DFT results

Task: estimate the r2SCAN+U result for MnRh2IrO8 (Cmmm).
Answer: free-carrier plasma energy without interband screening 1.96 eV, minimum Drude plasma frequency over polarization directions 1.83 eV, lowest volume plasmon energy Ep 9.58 eV, solar energy absorption of an opaque layer 65 %, T_lum (film thickness 10 nm) 54 % and hyperbolic window width 0.00 eV